| compound | space group | case | method | remark | net spin moment [μB per atom] |
|---|---|---|---|---|---|
| Al2Ti2SnSi2O13 | P312 | - | r2SCAN | - | 0.00 |
| SrMn4O8 | C2/m | - | r2SCAN | - | 0.00 |
| M'-lutetium tantalate | - | - | r2SCAN | - | 0.00 |
| Ce4Mn4O11 | Pm | - | r2SCAN+U | the magnetic order is undecided | 0.21 |
| Nb2FeGa3 | P6_3/mmc | (10-10) slab, slab thickness = 4.4 Å | PBEsol | - | 0.22 |
| VPd6Au3 | P2_1/m | - | r2SCAN | - | 0.16 |
| garnet-type Ca3Zn3Te2O12 | - | - | r2SCAN | - | 0.00 |
| Sc3Pd2 | P4/mmm | - | r2SCAN | - | 0.00 |
| La2HgO4 | C2/m | - | HSE06 | - | 0.00 |
| BaTi2AlO6 | Cm | ε_[001] = -2%, uniaxial | HSE06 | - | 0.10 |
| Ba2Sb2Te5 | P2_1 | - | r2SCAN | - | 0.00 |
| Ti4ZnBi2 | I4/mcm | - | r2SCAN | - | 0.70 |
| MnBiO4 | I4_1/amd | (110) slab, slab thickness = 5.1 Å | PBEsol+SOC | - | 0.33 |
| Y2ZnIn2 | C2/m | - | r2SCAN | - | 0.11 |
| zirconium nitride | P6_3/mmc | - | PBEsol | - | 0.00 |
| Mg2Pd5Bi | Pbam | - | r2SCAN | - | 0.00 |
| RaGdB12 | P4/mmm | - | r2SCAN | - | 0.00 |
| YSc3Cu2 | Pmc2_1 | - | r2SCAN | - | 0.28 |
| CuIBr5 | P-1 | - | r2SCAN+rVV10 | - | 0.00 |
| HfMoSn2Se8 | C2/m | -1.5% biaxial strain in the (010) plane | rev-vdW-DF2 | - | 0.04 |
| molybdenum tetrafluoride | Fdd2 | - | r2SCAN+U | - | 0.00 |
| AuO2F6 | P-1 | under 4 GPa | HSE06+D3(BJ) | - | 0.11 |
| HfFe4P2 | P4_2/mnm | - | r2SCAN | - | 1.31 |
| Fe2VO4F | I41/amd | - | r2SCAN+U | - | 0.00 |